DFT results

We ran PBEsol on hexagonal Mo₂RuAl₃ (space group P6₃/mmc, hexagonal) (lattice parameters set to Nb₂RuAl₃ values) and found that its density of states within about 0.4 eV of the Fermi level is 0.572 states/eV per atom.
We ran r2SCAN on monoclinic TiMo₃Si₈ (space group Pm, monoclinic) (lattice parameters set to TiMo₃Ge₈ values) and found that its density of states within about 0.4 eV of the Fermi level is 0.376 states/eV per atom.
We ran vdW-DF-cx on hexagonal Zr₆RhAl₂ (space group P6̄2m, hexagonal) and found that its density of states within about 0.4 eV of the Fermi level is 1.035 states/eV per atom.
When orthorhombic IrGe (space group Pnma, orthorhombic) is calculated with r2SCAN+SOC, the density of states within about 0.4 eV of the Fermi level is 0.496 states/eV per atom.
We ran optB88-vdW on Sn substituting for Ir in Ca2IrCuN (space group P4/mmm) (1 in 6) and found that its density of states within about 0.4 eV of the Fermi level is 0.348 states/eV per atom.
We ran LDA on orthorhombic Au₆InSn (space group Fmmm, orthorhombic) and found that its density of states within about 0.4 eV of the Fermi level is 0.328 states/eV per atom.
When LaY5As6 (space group C2/m) (-1% biaxial strain in the (010) plane) is calculated with PBEsol, the density of states within about 0.4 eV of the Fermi level is 0.142 states/eV per atom, the energy relative to the unstrained cell is 2.479 meV/atom and the mean in-plane stress, positive in tension is -1.637 GPa.
We ran rMS-RPBEl on orthorhombic CaCoGe (space group Pnma, orthorhombic) (at 6 gigapascals) and found that its density of states within about 0.4 eV of the Fermi level is 0.709 states/eV per atom and its enthalpy relative to the P4/nmm structure is 80.06 meV/atom.
We ran vdW-DF2 on indium at the manganese position in tetragonal MnN (sublattice concentration 1/16) and found that its density of states within about 0.4 eV of the Fermi level is 0.416 states/eV per atom, its spin polarisation near the Fermi level is 0.17 %, its net spin moment of the cell is 4.194 μB and its largest spin moment on one atom is 3.254 μB.
We ran r2SCAN on Ag substituting for In in ZnIn2 (space group Fm-3m) (1 in 16) (remark: doubtful) and found that its density of states within about 0.4 eV of the Fermi level is 0.355 states/eV per atom.
We ran PBEsol on hexagonal La₁₀In₃Sb₃ (space group P6̄2m, hexagonal) and found that its density of states within about 0.4 eV of the Fermi level is 1.147 states/eV per atom.
When CoPtNi4Al8 (space group P2/m) is calculated with TM, the density of states within about 0.4 eV of the Fermi level is 0.289 states/eV per atom.
When Ti3TaMn4 (space group Fmmm) is calculated with HISS, the density of states within about 0.4 eV of the Fermi level is 0.867 states/eV per atom.
We ran PBEsol on ruthenium at the rhodium position (site 1 of 2) in monoclinic Rh₃Ni₂CuAl₆ (space group C2/m, monoclinic) (sublattice concentration 1/9) and found that its density of states within about 0.4 eV of the Fermi level is 0.442 states/eV per atom.
We ran HSE06 on a neutral bismuth vacancy in trigonal Ti₆Bi₂As (space group P31m, trigonal) (supercell of 27 atoms) and found that its density of states within about 0.4 eV of the Fermi level is 0.595 states/eV per atom.
When rhombohedral Mn₂Pd₄InSn (space group R3̄m, rhombohedral) (spin polarization neglected) is calculated with PBEsol, the density of states within about 0.4 eV of the Fermi level is 1.864 states/eV per atom and the energy relative to the ferromagnetic start is 1804 meV per Mn atom.
When monoclinic TiSe₃ (space group P2₁/m, monoclinic) is calculated with LDA, the density of states within about 0.4 eV of the Fermi level is 0.220 states/eV per atom.
We ran r2SCAN+rVV10 on a neutral gallium vacancy in hexagonal VNiGa (space group P6₃/mmc, hexagonal) (supercell of 36 atoms) and found that its density of states within about 0.4 eV of the Fermi level is 0.875 states/eV per atom.
When a neutral fluorine vacancy in cubic Rb₂NaRuF₆ (space group Fm3̄m, cubic) (supercell of 30 atoms) is calculated with PBEsol, the density of states within about 0.4 eV of the Fermi level is 0.469 states/eV per atom, the spin polarisation near the Fermi level is -78.22 % and the net spin moment of the cell is 4 μB.
When rhombohedral Ba₂CoGe (space group R3m, rhombohedral) is calculated with r2SCAN, the density of states within about 0.4 eV of the Fermi level is 1.113 states/eV per atom.
We ran r2SCAN on tetragonal RuNiAu₂ (space group P4mm, tetragonal) (remark: doubtful: the cells may be in different spin or electronic states, so their differences needn't come from the stated change) and found that its density of states within about 0.4 eV of the Fermi level is 0.999 states/eV per atom.
We ran mBEEF on tetragonal Cu₃AsS₄ (space group I4̄2m, tetragonal) and found that its density of states within about 0.4 eV of the Fermi level is 0.176 states/eV per atom.
We ran MS1 on a neutral tin vacancy in hexagonal Mg₃Ag₃Sn (space group P6₃/m, hexagonal) (supercell of 28 atoms) and found that its density of states within about 0.4 eV of the Fermi level is 0.323 states/eV per atom.
We ran LDA on Co substituting for Rh in Mg3Rh3In (space group R-3m) (16.7% Co) and found that its density of states within about 0.4 eV of the Fermi level is 0.498 states/eV per atom.